With r2SCAN+rVV10, we obtain for Ac<sub>3</sub>P<sub>2</sub>S in Immm a unit cell volume of 360.7 Å³ and a number of formula units Z of 2.

With DFT-PBEsol, we obtain for Ca<sub>4</sub>PdCd<sub>3</sub> in Im-3m a unit-cell volume of 402.6 Å³ and a number of atoms in the cell of 16.

With PET-OMAD-S (machine-learned potential), we obtain for ScAg<sub>4</sub> in I4/m a unit cell volume (Z = 2) of 171.5 Å³.

With DFT-HSE06, we obtain for Ca<sub>3</sub>Zn<sub>2</sub>CdS<sub>3</sub>Se<sub>3</sub> in Cm a cell volume of 636.2 Å³ and a number of atoms in the cell of 24.

With r2SCAN+SOC, we obtain for Ag<sub>2</sub>Zn<sub>5</sub>Al in I4/mmm a cell volume (Z = 2) of 241.5 Å³.

With r2SCAN+rVV10, we obtain for NbTcS4 in Pm a cell volume V of 109.9 Å³, a number of formula units Z of 1 and a volume per atom of 18.32 Å³.

Calculations on CsRbSc<sub>2</sub>O<sub>4</sub> in P-6m2 with r2SCAN+rVV10 yield a conventional cell volume of 121.6 Å³, a number of formula units Z of 1 and a volume per atom of 15.20 Å³.

Calculations on NaPt<sub>3</sub>O<sub>4</sub> in Pm-3n with DFT-r2SCAN yield a volume of the conventional unit cell (Z = 2) of 185.3 Å³.

With r2SCAN+rVV10, we obtain for Sr<sub>4</sub>SbAsN in Cmcm a cell volume of 822.6 Å³, a number of formula units Z of 4 and a volume per atom of 29.38 Å³.

Calculations on Nd2CrN3 in Immm with DFT-PBE yield a unit-cell volume (12 atoms) of 172.8 Å³.

Calculations on ZrTiTaWN<sub>5</sub> in R3m with DFT-r2SCAN yield a cell volume (hexagonal axes) of 278.4 Å³, a number of formula units Z of 3 and a volume per atom of 10.31 Å³.

Calculations on In<sub>5</sub>Ga<sub>3</sub>Bi<sub>8</sub> in C2/m with DFT (LDA) yield a cell volume V of 888.1 Å³ and a number of formula units Z of 2.

Calculations on LaYAg<sub>2</sub> in Amm2 with SevenNet-0 (machine-learned potential) yield a unit cell volume (Z = 2) of 214.8 Å³.

Calculations on NbMoC in Fdd2 with DFT-r2SCAN yield a cell volume V of 630.7 Å³, a number of formula units Z of 16 and a volume per atom of 13.14 Å³.

Calculations on monoclinic hafnium dioxide with revTPSS yield a volume of the conventional unit cell (Z = 4) of 138.2 Å³.

With DFT-r2SCAN, we obtain for LaPb7 in Fm-3m a cell volume of 985.9 Å³ and a number of formula units Z of 4.